Calculated properties

r2SCAN+rVV10 predicts that Cs2MgSnTe4 in I-42m, no. 121 has a computed band gap of 1.41 eV.

r²SCAN predicts that Y5AsSe4 in Immm has a plasma frequency of 5.44 eV, a rms Fermi velocity of 7.68 ×10⁵ m/s, a resistivity times mean free path of 13.6 ×10⁻¹⁶ Ω m², a lowest plasma frequency of 5.17 eV, a highest plasma frequency of 5.91 eV and a resistivity times mean free path along best axis of 11.9 ×10⁻¹⁶ Ω m².

r²SCAN gives BaCu2 in I4_1/amd, no. 141 a resistivity times mean free path along worst axis of 26.0 ×10⁻¹⁶ Ω m².

r²SCAN predicts that the Sc2Pt(101) surface in Pnma, no. 62 (Pt-terminated, with Sc beneath) has a tensile surface stress averaged over directions of 1.0 N/m.

r²SCAN predicts that a random solid solution of Ni0.25Pt0.75Si in Pnma, no. 62 has a volume of 14.3 Å³/atom.

r²SCAN predicts that MnCuAuZn in F-43m, no. 216 has an interband ε2 (0.5 eV) of 58, an interband ε2 (0.75 eV) of 16, an interband ε2 (1 eV) of 13, an interband ε2 (1.25 eV) of 23, an interband ε2 (1.5 eV) of 8.9 and an interband ε2 (2 eV) of 4.3.

GGA-PBEsol predicts that VFeCoNi in Pmmm, no. 47 (remark: doubtful) has a magnetic moment of 0.44 μB/atom.

r²SCAN gives Y2RuGeSi in C2/m, no. 12 a magnetic moment of 0.04 μB/atom.